DFT results

Q: What does r²SCAN give for Zn5Ga4 (space group I4/mmm)?
A: The interband contribution to ε2 at 3 eV is 7.8 and the interband contribution to ε2 at 5 eV is 1.5.

Q: What does r²SCAN give for Y2MgC (space group P6_3/mmc)?
A: The interband contribution to ε2 at 0.5 eV is 62, the interband contribution to ε2 at 0.75 eV is 63, the interband contribution to ε2 at 1 eV is 27, the interband contribution to ε2 at 1.25 eV is 14, the interband contribution to ε2 at 1.5 eV is 12 and the interband contribution to ε2 at 2 eV is 12.

Task: estimate the r²SCAN result for La2Ni3AgSi4 (space group P-4m2).
Answer: interband contribution to ε2 at 0.5 eV 42, interband contribution to ε2 at 0.75 eV 32, interband contribution to ε2 at 1 eV 28, interband contribution to ε2 at 1.25 eV 23, interband contribution to ε2 at 1.5 eV 15 and interband contribution to ε2 at 2 eV 13

Q: What does r²SCAN give for Ca3Pt4Al7 (space group C2/m)?
A: The interband contribution to ε2 at 0.5 eV is 84, the interband contribution to ε2 at 0.75 eV is 58, the interband contribution to ε2 at 1 eV is 45, the interband contribution to ε2 at 1.25 eV is 36, the interband contribution to ε2 at 1.5 eV is 29 and the interband contribution to ε2 at 2 eV is 17.